Task: estimate the DFT (r2SCAN) result for Ca<sub>2</sub>Ir<sub>7</sub>Al<sub>12</sub> in No. 174.
Answer: width of hyperbolic range 0.00 eV and mean interband ε2 from 800 to 2500 nm 34

Q: What does r2SCAN+rVV10 give for Ba<sub>2</sub>PdAuSb<sub>2</sub> in No. 187?
A: The width of hyperbolic range is 0.26 eV and the mean interband ε2 from 800 to 2500 nm is 11.